La6UO12 (space group R-3), temperature: 300 K | r2SCAN | phonon thermal conductivity 4.4 W m-1 K-1 | isotopically pure lattice thermal conductivity 4.4 W m-1 K-1 | lattice thermal conductivity at a grain size of 100 nm 2.9 W m-1 K-1 | thermal diffusivity of the lattice 2.1 mm²/s | constant-volume heat capacity 2.11 MJ/(m³ K) | heat-capacity-weighted relative anharmonic linewidth (% of phonon frequency) 2.4
KP4N7 (space group Pnma) | r2SCAN | elastic tensor component C44 74.3 GPa | elastic tensor component C55 99.7 GPa | elastic tensor component C66 82.4 GPa
1T-FeI2, geometry from r2SCAN+U with rVV10 dispersion | B3LYP | calculated bandgap energy 2.42 eV
Ni3InGa2 (space group P6/mmm) | r2SCAN | average volume per atom 15.0 Å^3/atom